We ran PET-MAD-S 1.6 (machine-learned potential) on ordered Ga0.2Al0.8N (space group Imm2, orthorhombic) and found that its unit cell volume (20 atoms) is 212.6 Å³.

When InSc6Si2 (space group Immm, orthorhombic) is calculated with r2SCAN, the cell volume V is 768.2 Å³, the number of atoms in the cell is 36 and the volume per atom is 21.34 Å³.

When RhZnKSe3 (space group R3m, rhombohedral) is calculated with HSE06, the cell volume (hexagonal axes) is 410.9 Å³ and the number of formula units Z is 3.

When MoMnF6 (space group R-3, rhombohedral) is calculated with r2SCAN, the conventional cell volume (hexagonal axes, Z = 3) is 337.2 Å³ and the volume per atom is 14.05 Å³.